Simulation summary

[GW (G0W0 from PBE)] ordered InAs₀.₅P₀.₅ (P4̄m2): calculated VBM–CBM gap = 0.60 eV
[r2SCAN meta-GGA] TlLaTeSe (P3m1): ΔHf = -1.47 eV atom⁻¹
[DFT (PBEsol)] zinc blende ZnO, +1% biaxial strain parallel to (001): ρ_calc = 5.713 g/cm³, average nearest-neighbour interatomic distance = 1.973 Å, shortest bond length from O to its first coordination sphere = 1.973 Å, longest O–X distance (X = first-shell neighbor) = 1.973 Å, strain perpendicular to the (001) plane = -1.587 % [experiment: unstrained ZnO (hexagonal, P63mc): density 5606 kg/m³ (293 K)]
[r2SCAN meta-GGA] RbHTe (P6₃mc): volume = 37.6 A^3/atom
[PBEsol+DMFT at 600 K, paramagnetic] YNi2O4 (I41/a), double counting: following, kelvin: 600: band gap of the paramagnetic state from DMFT = 0.0 eV, DMFT long-time local moment along one axis in the paramagnetic state, maximum over sites = 1.4 μ_B, largest unscreened (instantaneous) local moment along one axis within DMFT = 1.61 μ_B
[r2SCAN+rVV10] La2H3 (P-3m1): current spin polarisation (positive for majority spin) = 23 %, Fermi velocity (RMS average) = 3.45 10⁵ m/s, ħω_p (minimum over directions) = 2.77 eV, ρλ product = 19.7 10⁻¹⁶ Ω m², best-axis ρλ product = 18.6 10⁻¹⁶ Ω m², ρλ figure of merit along the least favorable axis = 22.6 10⁻¹⁶ Ω m²
[r2SCAN meta-GGA] KBiO₂ (C2/c): effective mass of electrons = 0.67 mₑ
[DFT (PBE)] TiSb₂ (I4/mcm), Ga_{Sb} defect, on 1 of 16 sublattice sites (remark: doubtful: it includes the strain energy of another functional's geometry): ΔE_sub = 0.37 eV
[DFT (PBE)] KBa₄Bi₃O (I4/mcm): ρ_calc = 5.83 g/cm³, decomposition energy ΔEd (compound minus competing phases) = -45 meV atom⁻¹, cohesive energy of the solid = 3.39 eV atom⁻¹
[r2SCAN meta-GGA] SrZnAsF (P4/nmm): ΔHf = -2.12 eV atom⁻¹
[DFT (PBE)] alpha-GeTe: calculated min. direct gap = 0.828 eV
[r2SCAN with independent particles and HSE06's gap, at long wavelengths] SrTiF₅ (C2/c), gap: HSE06, wavelength: 589, thickness: 500: index of refraction n(λ → ∞) at the independent-particle level = 1.43, zero-frequency birefringence at the independent-particle level = 0.037
[r2SCAN meta-GGA] Sc₂Ta₆Be₂C₉ (R3̄m): ρ_calc = 10.66 g/cm³, decomposition energy ΔEd (compound minus competing phases) = 46 meV atom⁻¹, cohesive energy of the solid = 7.62 eV atom⁻¹, density of states at the Fermi level = 0.20 per eV per atom
[r2SCAN meta-GGA] Mn₂SiO₄ (Pc): ΔHf = -2.38 eV atom⁻¹ [experiment: Mn2SiO4 (Pnma): formation enthalpy -1730.5 kJ/mol, or -2.5622 eV/atom (298 K)]
[Stillinger-Weber (force field)] Cd₅HgS₂Se₄ (P3m1), +2.4% biaxial strain parallel to (0001): strain energy per atom = 10.98 meV atom⁻¹, average of the two in-plane principal stresses (tension taken as positive) = 2.655 GPa
[WC] A7 Sb (remark: doubtful): DOS within ~0.2 eV of EF = 0.085 states/eV per atom
[HSE06@PBE] MgCd₂Te₃ (P3m1): calculated min. direct gap = 1.865 eV
[a learned potential, harmonic, on a structure that the potential relaxed and DFT didn't] LiCa2SiN3 (C2/c): lowest Γ-point optical phonon frequency from a machine-learned potential (negative if imaginary) = 61 cm^-1, MLIP highest zone-center phonon frequency without the non-analytical correction = 909 cm^-1, lowest vibrational wavenumber among modes that double the unit cell (machine-learned force field, negative when imaginary) = 43 cm^-1, frequency of the most unstable phonon mode with a machine-learned interatomic potential (negative, or 0 if all modes are stable) = 0 cm^-1, highest phonon frequency from a machine-learned interatomic potential = 1012 cm^-1, average phonon frequency from a machine-learning interatomic potential = 399 cm^-1
[PET-MAD-S 1.6 (machine-learned potential)] In₂CS (P3m1): isotropic shear modulus μ (Hill approximation) = 31.56 GPa, E_VRH = 82.54 GPa, elastic constant C11 = 142.4 GPa, elastic constant C12 = 51.90 GPa, elastic constant C13 = 34.01 GPa, elastic constant C33 = 123.2 GPa
[LAK] HfWO₄ (Cmmm): calculated VBM–CBM gap = 0.00 eV
[r2SCAN+rVV10] MgZrNi₂Bi₂ (I4̄2d): net magnetization = 0.00 μB/atom
[r2SCAN+rVV10] Hg₅As₂I₄ (P2₁): ρ_calc = 7.35 g/cm³, decomposition energy ΔEd (compound minus competing phases) = 9 meV atom⁻¹, cohesive energy of the solid = 1.65 eV atom⁻¹
[r2SCAN, of the electrons alone, at long wavelengths] NaCuTe (P6₃/mmc): optical anisotropy Δn = 0.693, refraction index = 2.766
[r2SCAN+rVV10] Sr₂HfSe₄ (Pbam): first-step mass loss due to Se release = 11.8 %
[CHGNet 0.3.0 (machine-learned potential)] CsCl-type MgY, +2.4% axial strain along [110] at fixed cross-section: wavenumber of the lowest-lying optical phonon at the Brillouin zone centre (negative if imaginary) = 134.5 cm^-1
[r2SCAN meta-GGA] SrSi2 (P4332): shear elastic modulus = 35 GPa, Young's modulus = 89 GPa
[DFT (PBEsol)] GaBP₂ (P4̄m2) (remark: without LO-TO splitting): ω_max(Γ) = 675 cm^-1
[DFT (PBE)] GdScF6 (Imma): largest local moment = 6.80 μ_B, magnetization = 0.00 T, E(lowest non-FM order) − E(FM) = -1 meV per magnetic atom
[DFT (PBE)] ScRh₃B (Pm3̄m): net magnetization = 0.00 μB/atom
[r2SCAN+rVV10, from the Fermi surface] Zr₇P₆Te₂ (P3̄m1): average plasma frequency = 3.57 eV
[rSCAN] HgZn₂SeTe₂ (I4̄m2): direction-averaged hole mass mh (harmonic mean) = 0.145 mₑ
[LAK] Na₂HgO₂, film with its surfaces parallel to the (110) planes, ca. 7 Å thick: electron affinity (EA) = 2.75 eV